With r2SCAN on a learned potential's paths, we obtain for B diffusion via vacancies in Ta7Ru6B8 (P6/m, #175) (path: the easiest) a migration energy for hops restricted to the diffusing species' own sites of 3.38 eV.